{"compound": "Ba2BeNpSe5", "space_group": "Cmc21, orthorhombic", "system": "237Np Mössbauer effect", "method": "r2SCAN+rVV10", "δ(Np) relative to NpAl2 [mm/s]": 0.00}